First-principles data

Q: What does r2SCAN+rVV10 give for the MgAl<sub>2</sub>S<sub>4</sub>/ZrSe<sub>3</sub> vdW heterojunction?
A: The areal binding energy is 14.19 meV/Å², the interlayer separation is 3.536 Å and the interface dipole Δ is -0.033 eV.

Task: estimate the r2SCAN+rVV10 result for the SnSb<sub>2</sub>Te<sub>4</sub>/SnSe<sub>2</sub> vdW heterojunction (remark: unreliable, as it has next to no gap).
Answer: areal binding energy 14.04 meV/Å², interlayer separation 3.508 Å and interface dipole Δ -0.189 eV